compound; space group; theory; result
SnSSe; R3m; PBE+D3(BJ); "unit cell volume (hexagonal axes) 203.4 Å³; number of atoms in the cell 9"
Sb; Im-3m; vdW-DF; "unit-cell volume 60.17 Å³; number of atoms in the cell 2"
Sr4Cd2N; I41/amd; r²SCAN; cell volume V (Z = 4) 855.7 Å³
PdRhTe2; P-3m1; r²SCAN+rVV10; "cell volume V 170.0 Å³; number of formula units Z 2"
Cr4Rh3Ge; P4/mmm; GGA-PBE; "cell volume V (8 atoms) 107.8 Å³; volume per atom 13.47 Å³"
Y3AuZn2; P4/mmm; PET-MAD-S 1.6 (machine-learned potential); unit cell volume (6 atoms) 136.8 Å³
orthorhombic Ca2Pd2Ge3; No. 63; r²SCAN; unit cell volume (28 atoms) 549.6 Å³
monoclinic Ca3CdZnAs2S2; No. 11; r²SCAN+rVV10; "conventional cell volume 406.4 Å³; number of atoms in the cell 18"